## ZnLaAsO (R-3m, no. 166)
r²SCAN results
unit cell volume (hexagonal axes): 467.8 Å³
number of formula units Z: 6
volume per atom: 19.49 Å³

## Ni₂BeSi (P4/mmm, no. 123)
r²SCAN results
unit cell volume: 39.26 Å³
number of formula units Z: 1

## PbSi₂ (C2/m, no. 12)
PBE results
cell volume V: 318.2 Å³
number of formula units Z: 4

## Hf4TaC5 (I4/mmm)
MACE-MPA-0 (machine-learned potential) results
volume of the unit cell: 244.6 Å³
number of atoms in the cell: 20
volume per atom: 12.23 Å³

## ZnMnO₂ (P3m1, no. 156)
PBEsol results
remark: not the ground state
cell volume: 100.2 Å³
number of atoms in the cell: 8

## ScGe2GaTe5 (P3m1)
LDA results
unit-cell volume (9 atoms): 234.0 Å³
volume per atom: 26.00 Å³

## TaAlSr₂O₆ (R-3, no. 148)
PBEsol results
unit cell volume (hexagonal axes): 351.8 Å³
number of atoms in the cell: 30

## Ga₂Pd₆Sc (C2/m, no. 12)
r²SCAN results
unit cell volume: 275.7 Å³
number of formula units Z: 2